Computed values

- InSiS3 (P-31m), sheet, 1 layer: HSE06+D3 cleavage energy Ecl 0.2 J/m2
- InAlS2Se (Cmc21), sheet, 1 layer: PET-OMAD-S+D3(BJ) (machine-learned potential) cleavage energy Ecl 0.5 J/m2
- TiSe2 (R-3m), two-dimensional (2D) nanosheet, 2-layer slab: rVV10 cleavage energy Ecl 0.4 J/m2
- VSnS4 (Pmn21), two-dimensional (2D) nanosheet, 2-layer slab: r2SCAN+D3(BJ) cleavage energy Ecl 0.4 J/m2
- Fe2Te (P-3m1), sheet, 1 layer: rVV10 cleavage energy Ecl 0.6 J/m2
- InSiTe3 (P-31m), two-dimensional (2D) nanosheet, number of layers: 1: vdW-DF2 cleavage energy Ecl 0.2 J/m2
- ilmenite SnTiO3, two-dimensional (2D) nanosheet, number of layers: 1: rVV10 cleavage energy Ecl 0.3 J/m2
- InGa3TeSe3 (Cm), sheet, 1 layer: MACE-MPA-0+D3(BJ) (machine-learned potential) cleavage energy Ecl 0.3 J/m2